At the HSE06 level, the (210) surface of Cd3BeTe4 (P-43m) (ending in Be (out of CdBe) over Te, half a plane of Cd and Te, from the bulk band edges) shows a valence band maximum below the vacuum level of 5.59 eV.
According to B3LYP, magnesium indium selenide (MgIn2Se4) (P-42m, no. 111) has a calculated minimum direct band gap of 2.164 eV.
At the HSE06 level, interstitial Cl in amorphous Sc2O3 (remark: this method missed its lab check; a learned potential made the glass) shows a standard deviation over sites of the vertical charge transition level above the VBM, charge 0 to -1 of 0.29 eV.
According to PET-MAD-S 1.6 (machine-learned potential), Ga3BaGe (I4mm, no. 107) has a GH of 22.43 GPa, a polycrystalline Young's modulus (Hill) of 58.44 GPa, a c11 of 65.64 GPa, a c12 of 50.55 GPa, a c13 of 34.23 GPa and a c33 of 75.61 GPa.
At the r2SCAN level, U3SrRb4O12 (Im-3m, no. 229) shows an energy above the convex hull of 0.0 meV atom⁻¹, a cohesive energy Ec of 5.80 eV atom⁻¹, a mass density of 6.57 g/cm^3 and a formation energy per atom including spin-orbit coupling of -3.071 eV atom⁻¹.
According to r2SCAN, Sn2InZn (P4/mmm, no. 123) has a total DOS at the Fermi energy calculated with SOC of 0.47 per eV per atom.
At the r2SCAN+rVV10 level, Ba8P3NBr4 (R-3m, no. 166) shows a calculated Eg of 1.24 eV.
According to r2SCAN, BiCu2O4 (I41/a) has a shear modulus G of 48.4 GPa, a Young modulus of 132 GPa, a ν of 0.36, a mass density of 8.19 g/cm^3, a hydrostatic bulk modulus of 153 GPa and a universal anisotropy factor AU of 1.3.
At the r2SCAN level, SrRbBO3 (P213, no. 198) shows a shear modulus G of 8 GPa and a Young modulus of 23 GPa.
According to HSE06, AgTiHf (I4mm, no. 107) (remark: doubtful: it includes the strain energy of another functional's geometry) has a formation energy per atom of -0.05 eV atom⁻¹.
According to PBEsol, AgTaPt2 (Pmm2) has a ρ(300 K) of 15.7 uOhm cm.
At the r2SCAN level, AlNaK2O3 (Cmme, no. 67) (temperature: 600 K) shows a phononic part of the thermal conductivity for heat flow along the crystallographic a axis of 2.9 W m⁻¹ K⁻¹, a phonon thermal conductivity along b of 1.6 W m⁻¹ K⁻¹ and a κL,c of 1.6 W m⁻¹ K⁻¹.
According to r2SCAN+D3(BJ), BiSF (P3m1, no. 156) (remark: doubtful) has a lattice parameter c of 4.332 Å.
At the r2SCAN level, GaCsTeS (C2/m, no. 12) shows a net magnetic moment μ of 0.00 μ_B/atom.
According to r2SCAN, Ca2Sn3 (Cmce) has an interband ε2 at 0.5 eV of 48, an interband ε2 at 0.75 eV of 32, an interband ε2 at 1 eV of 23, an interband ε2 at 1.25 eV of 17, an interband ε2 at 1.5 eV of 17 and an interband ε2 at 2 eV of 15.
According to r2SCAN+rVV10, amorphous InMgOx (In:Mg = 72:28) (remark: a learned potential made the glass) has a 300 K min. thermal conductivity (Cahill-Pohl) of 0.94 W m⁻¹ K⁻¹, a high-temperature k_min from the Cahill model of 1.1 W m⁻¹ K⁻¹, a longitudinal acoustic (LA) sound velocity vLA of 5.23 km/s and a transverse elastic wave velocity of 2.64 km/s.
According to r2SCAN, SnMn2Ti2 (Cmmm, no. 65) has a T_Curie of 905 K, a mean-field transition temperature TMF of 1150 K, a Weiss constant θ of 1150 K and a magnon bandwidth of 449 meV.
According to HSE06, CuNa2SbS4 (I-42m, no. 121) has a lowest optical-branch frequency at the BZ center (negative for an imaginary mode) of 69.90 cm⁻¹.
At the r2SCAN+rVV10 level, monoclinic CuAl(10-1)/hexagonal Ru(0001), lattice match 3 shows a separation work of 4.02 J m-2, a minimum distance across the interface d_min of 2.40 Å and a contact potential difference of -0.793 eV.
At the r2SCAN+DMFT at 600 K with a fixed double counting level, Bi10PdCoLa10 (P-4, no. 81) (double counting: fixed, bands: r2scan, kelvin: 600) shows a share of the density of states projected onto magnetic ions at the poorer gap edge in dynamical mean-field theory (0 if there is no gap or a wide band sets it) of 0.00 %.
According to r2SCAN, SnPdEu (Pnma, no. 62) has a Sn 5s electron count per atom (filled states) of 1.3, an occupied Sn 5s band centre relative to EF of -7.61 eV, a Sn 5p electron count per atom (filled states) of 2.7 and an occupied Sn 5p band centre relative to EF of -2.49 eV.
At the HSE06 level, Cu6MgO8 (Fm-3m) shows a calculated Eg (one spin channel) of 2.16 eV.
At the r2SCAN level, GaNb4C2As (P-6m2, no. 187) shows a B0 of 197 GPa.
At the r2SCAN level, Cd2Au2ScY (P4/mmm, no. 123) (1/1 SL) shows a mean atomic volume of 21.0 Å3/atom.